First-principles data

Calculations on Cs8Co2Se6I3 (No. 1) with r²SCAN+rVV10 (remark: the magnetic order is undecided) yield a total magnetic moment of 0.00 μB per formula unit. With r²SCAN, we obtain for MgZn4InAlO8 (R3m) a total magnetic moment of 0.00 μB per formula unit. With optB86b-vdW, we obtain for lead bismuth oxyiodide (No. 63) a total magnetic moment of 0.00 μB per formula unit. With PBEsol, we obtain for Fe3Rh (No. 225) a total magnetic moment of 9.07 μB per formula unit. With r²SCAN0, we obtain for Ca7PbMg24O32 (No. 69) a total magnetic moment of 0.00 μB per formula unit. With r²SCAN, we obtain for KYPdSn (F-43m) a total magnetic moment of 0.00 μB per formula unit. Calculations on Co4Rh (No. 87) with PBEsol yield a total magnetic moment of 7.47 μB per formula unit. With LDA, we obtain for V2PtNiSi2 (R3m) (remark: another spin order may be lower) a total magnetic moment of 1.87 μB per formula unit. Calculations on Ca2FeMoO6 (Fm-3m) with r²SCAN (remark: another spin order may be lower) yield a total magnetic moment of 4.0 μB per formula unit. With r²SCAN, we obtain for Pa2W3Si4 (No. 14) a total magnetic moment of 0.00 μB per formula unit. Calculations on Nb3B2 (P4/mbm) with r²SCAN+rVV10 yield a total magnetic moment of 0.00 μB per formula unit. With r²SCAN, we obtain for calcium metastannate (No. 140) a total magnetic moment of 0.00 μB per formula unit. With OFR2, we obtain for Mn2Al (No. 139) a total magnetic moment of 0.00 μB per formula unit. Calculations on Fe3Al2 (No. 79) with PBEsol yield a total magnetic moment of 5.44 μB per formula unit. With r²SCAN+rVV10, we obtain for MgMnP (P4/nmm) (remark: other calculations of this phase find no net moment) a total magnetic moment of 2.45 μB per formula unit. With PBEsol, we obtain for Cd2EuSb2 (No. 164) a total magnetic moment of 6.97 μB per formula unit. With HISS, we obtain for RuCo4Ni5 (P3m1) (remark: another spin order may be lower) a total magnetic moment of 12.87 μB per formula unit. Calculations on FeIr4ZnGa2 (No. 123) with r²SCAN yield a total magnetic moment of 4.43 μB per formula unit. With r²SCAN, we obtain for Pt4Ni (I4/mmm) (remark: doubtful; another spin order may be lower) a total magnetic moment of 2.52 μB per formula unit. Calculations on Mn2Co2NiPtAl2 (No. 115) with r²SCAN yield a total magnetic moment of 10.01 μB per formula unit. Calculations on full-Heusler Co2FeAl with r²SCAN+rVV10 yield a total magnetic moment of 5.02 μB per formula unit. With optB88-vdW, we obtain for CoZn (P4/mmm) (remark: doubtful; other calculations of this phase find no net moment) a total magnetic moment of 1.04 μB per formula unit. With r²SCANh, we obtain for Ag7Cd4PdGe4S16 (No. 1) a total magnetic moment of 1.00 μB per formula unit. With PBE+D2, we obtain for Ge2VSbSe5 (No. 156) (remark: another spin order may be lower) a total magnetic moment of 2.01 μB per formula unit. Calculations on Ca2Mg2As2O (No. 139) with r²SCAN yield a total magnetic moment of 0.00 μB per formula unit. With HSE06+D3, we obtain for Hg4CdO5 (No. 5) a total magnetic moment of 0.00 μB per formula unit. Calculations on BaSr2CuSbTe2 (No. 194) with r²SCAN+rVV10 yield a total magnetic moment of 0.00 μB per formula unit. With r²SCAN+rVV10, we obtain for La2Yb2Te5 (Pmc21) (remark: the magnetic order is undecided) a total magnetic moment of 0.08 μB per formula unit. With r²SCAN+rVV10, we obtain for RbNbCl3 (No. 194) a total magnetic moment of 0.00 μB per formula unit. With r²SCAN+rVV10, we obtain for Y4Ta16Bi4Sb5O4 (No. 65) a total magnetic moment of 0.00 μB per formula unit. Calculations on PrFeO3 (No. 139) with r²SCAN (remark: 4f moments left out) yield a total magnetic moment of 0.00 μB per formula unit. With r²SCAN, we obtain for Ba4Mo3O10 (No. 139) a total magnetic moment of 0.00 μB per formula unit.